Calculations on F5 Lu1 Mg1 (Pmma) with r2SCAN yield a clamped-ion dielectric permittivity ε(∞) of 2.08, a minimum optical phonon frequency at q = 0 of 21 cm-1 and a highest zone-centre vibrational frequency including the LO shift of 650 cm-1. With r2SCAN, we obtain for Al1 Mg1 N3 Si1 (Cc) a clamped-ion dielectric permittivity ε(∞) of 4.12, a minimum optical phonon frequency at q = 0 of 246 cm-1, a highest zone-centre vibrational frequency including the LO shift of 1042 cm-1 and an average polar-mode frequency ⟨ω⟩ of 496 cm-1. With r2SCAN, we obtain for SrBi2Al2O7 (C2/m) a clamped-ion dielectric permittivity ε(∞) of 4.88, a minimum optical vibrational frequency of 63 cm-1 and a highest zone-centre vibrational frequency including the LO shift of 791 cm-1. Calculations on Mo1 O9 Po3 (R-3) with r2SCAN yield a clamped-ion dielectric permittivity ε(∞) of 6.57. With r2SCAN, we obtain for LiTe2Cl3 (C2/m) a clamped-ion dielectric permittivity ε(∞) of 6.35. With r2SCAN, we obtain for Be1 O6 Pb2 Te1 (Fm-3m) a clamped-ion dielectric permittivity ε(∞) of 5.52, a minimum optical phonon frequency at q = 0 of -250 cm-1 and a highest zone-centre vibrational frequency including the LO shift of 714 cm-1. Calculations on B2 K1 Nb1 O6 (Pmn21) with r2SCAN yield a clamped-ion dielectric permittivity ε(∞) of 3.14, a minimum optical vibrational frequency of 12 cm-1, a highest zone-centre vibrational frequency including the LO shift of 1528 cm-1 and a dielectric factor 1/ε∞ − 1/ε0 in the Fröhlich coupling of 0.224. Calculations on BiPaO4 (Pnna) with r2SCAN yield a clamped-ion dielectric permittivity ε(∞) of 4.73, a minimum optical phonon frequency at q = 0 of -31 cm-1 and a highest zone-centre vibrational frequency including the LO shift of 774 cm-1. With r2SCAN, we obtain for orthorhombic CaSnO3 a clamped-ion dielectric permittivity ε(∞) of 3.94, a minimum optical phonon frequency at q = 0 of 103 cm-1, a highest zone-centre vibrational frequency including the LO shift of 726 cm-1 and an average polar-mode frequency ⟨ω⟩ of 186 cm-1. Calculations on B2 Be1 O4 (Cc) with HSE06 yield a clamped-ion dielectric permittivity ε(∞) of 2.89, a minimum optical phonon frequency at q = 0 of 248 cm-1 and a highest zone-centre vibrational frequency including the LO shift of 1340 cm-1. Calculations on P1 Pd1 S1 (Pbcn) with r2SCAN yield a clamped-ion dielectric permittivity ε(∞) of 11.41, a minimum optical phonon frequency at q = 0 of 14 cm-1 and a highest zone-centre vibrational frequency including the LO shift of 488 cm-1. With r2SCAN, we obtain for Li1 Na2 O4 P1 (I-4) a clamped-ion dielectric permittivity ε(∞) of 2.34. Calculations on Bi1 F7 Ra2 (Cm) with r2SCAN yield a clamped-ion dielectric permittivity ε(∞) of 2.58, a minimum optical phonon frequency at q = 0 of 38 cm-1, a highest zone-centre vibrational frequency including the LO shift of 473 cm-1 and an average polar-mode frequency ⟨ω⟩ of 112 cm-1. Calculations on CaFe2O4-type SrY2O4 with r2SCAN yield a clamped-ion dielectric permittivity ε(∞) of 3.86, a minimum optical phonon frequency at q = 0 of 71 cm-1, a highest zone-centre vibrational frequency including the LO shift of 628 cm-1 and an average polar-mode frequency ⟨ω⟩ of 157 cm-1. With r2SCAN, we obtain for F6 Lu1 Na3 (P21/c) a clamped-ion dielectric permittivity ε(∞) of 2.05, a minimum optical phonon frequency at q = 0 of 39 cm-1 and a highest zone-centre vibrational frequency including the LO shift of 478 cm-1. With r2SCAN, we obtain for RbTlP2Se6 (Imm2) a clamped-ion dielectric permittivity ε(∞) of 6.44. With r2SCAN, we obtain for B6 O10 Sr1 (P31) a clamped-ion dielectric permittivity ε(∞) of 2.35. With r2SCAN, we obtain for Zn2SiO4 (R-3) a clamped-ion dielectric permittivity ε(∞) of 2.97, a minimum optical phonon frequency at q = 0 of 75 cm-1 and a highest zone-centre vibrational frequency including the LO shift of 1005 cm-1. Calculations on KScS2 (R-3m) with r2SCAN yield a clamped-ion dielectric permittivity ε(∞) of 5.11, a minimum optical vibrational frequency of 118 cm-1, a highest zone-centre vibrational frequency including the LO shift of 375 cm-1, a greatest of the three principal refractive indices of 2.37 and a largest principal Born effective charge of Sc of 4.36 e. Calculations on F7 Lu2 Rb1 (I-4m2) with r2SCAN yield a clamped-ion dielectric permittivity ε(∞) of 2.06, a minimum optical phonon frequency at q = 0 of -30 cm-1 and a highest zone-centre vibrational frequency including the LO shift of 562 cm-1. Calculations on Ba2 O5 Tl2 (Pnma) with r2SCAN yield a clamped-ion dielectric permittivity ε(∞) of 5.47, a minimum optical phonon frequency at q = 0 of 32 cm-1, a highest zone-centre vibrational frequency including the LO shift of 607 cm-1 and an average polar-mode frequency ⟨ω⟩ of 119 cm-1. Calculations on Br3 Cl1 Li2 O4 (P2) with r2SCAN yield a clamped-ion dielectric permittivity ε(∞) of 2.81. With PBEsol, we obtain for Be2 F8 Li1 Na3 (C2/c) a clamped-ion dielectric permittivity ε(∞) of 1.92, a minimum optical phonon frequency at q = 0 of 56 cm-1, a highest zone-centre vibrational frequency including the LO shift of 958 cm-1 and a dielectric factor 1/ε∞ − 1/ε0 in the Fröhlich coupling of 0.412. With r2SCAN, we obtain for Bi1 Br1 Ca2 (R-3m) a clamped-ion dielectric permittivity ε(∞) of 6.58.